Sm₂O₂S(011̄1) covered by TiGa₃(001) / r²SCAN+rVV10 (remark: this method failed a lab check: work of separation) / work of separation: 1.65 J/m²
Ti3GeO8 (C2/m) / HSE06 hybrid DFT / calculated direct band gap: 4.39 eV / calculated fundamental gap including spin–orbit effects: 4.08 eV / D_calc: 4.30 g cm⁻³ / energy above the convex hull of competing phases: 21 meV/atom
Al₅InAs₆ (#162), ε_[11̄00] = -2%, uniaxial / PET-OMat-S (machine-learned potential) (remark: without LO-TO splitting) / highest optical phonon frequency at Γ: 281 cm⁻¹
CmSi2 (I41/amd), (101) surface, ending in Cm over Si / r2SCAN meta-GGA / γ_surf: 1.1 J/m²
Pt3Sn2Ge2 (C2/m) / r2SCAN meta-GGA / interband imaginary permittivity ε″ at 0.5 eV: 52 / interband imaginary permittivity ε″ at 0.75 eV: 35 / interband imaginary permittivity ε″ at 1 eV: 31 / interband imaginary permittivity ε″ at 1.25 eV: 28 / interband imaginary permittivity ε″ at 1.5 eV: 27 / interband imaginary permittivity ε″ at 2 eV: 18
amorphous Si57N43 at 2.510 g/cm³ / r²SCAN+rVV10 (remark: a learned potential made the glass) / calculated pressure: -4.8 GPa
AgGa(SO₄)₂ (#12) / r2SCAN meta-GGA / Fröhlich α (electrons): 2.93 / electron polaron stabilization energy: 145 meV / polaron effective mass m*_p (electron): 0.90 mₑ / hole polaron coupling constant (Froehlich alpha): 9.53 / average ħω_LO: 48 meV
3R β-CuSCN, substitutional Cl on the S site (Cl_S) / r²SCAN with HSE06 band edges / transition level ε(-/0) measured from the VBM: 0.76 eV / transition level ε(-/0) measured down from the CBM: 2.67 eV